Computed values

crystal & space group & theory & remark & result \\
\hline
YCr2SiP & I4mm & MACE-MPA-0 (machine-learned potential) & not the ground state & conventional cell volume (Z = 2) 155.4 Å³ \\
BaMg2Sb2 & I4/mmm & SG4 & - & conventional cell volume 295.9 Å³; number of atoms in the cell 10 \\
V3W & R-3m & DFT (PBEsol) & - & conventional cell volume (hexagonal axes) 164.0 Å³; number of formula units Z 3 \\
Ta2MoTc & Fm-3m & DFT (PBE) & - & conventional cell volume (Z = 4) 263.8 Å³; volume per atom 16.49 Å³ \\
Au5In2Sb2 & P-3m1 & DFT (r2SCAN) & - & conventional cell volume (9 atoms) 203.8 Å³ \\
Mg3Zn2O5 & C2/m & DFT (PBEsol) & - & conventional cell volume 190.1 Å³; number of formula units Z 2 \\
Ti3InZn2 & P4/mmm & PET-OMAD-S (machine-learned potential) & - & conventional cell volume 96.24 Å³; number of atoms in the cell 6 \\
Sc(AsF6)F2 & P4_2/m & r2SCAN+rVV10 & - & conventional cell volume 1569 Å³; number of formula units Z 8 \\
Ta2Cr3C2N3 & P3m1 & DFT (r2SCAN) & - & conventional cell volume (10 atoms) 93.77 Å³ \\
KAgF2 & Pmma & PBEsol+D3 & - & conventional cell volume 125.5 Å³; number of formula units Z 2 \\
aluminum monotelluride (AlTe) & R3m & r2SCAN+rVV10 & - & conventional cell volume (hexagonal axes) 376.3 Å³; number of formula units Z 6 \\
Ga4PAsSb2 & P1 & DFT (PBE) & - & conventional cell volume 415.3 Å³; number of formula units Z 2 \\